Computed values

Q: What does r²SCAN+rVV10 give for the (116) surface of ThSiTe (I4/mmm) (ending in Te over Th)?
A: The tensile surface stress τ averaged over in-plane directions is 0.4 N/m.

Task: estimate the r²SCAN result for a Sn5Li13(0001) slab (No. 164) (terminated by half a layer of Li over Li and Sn).
Answer: tensile surface stress τ averaged over in-plane directions 0.0 N/m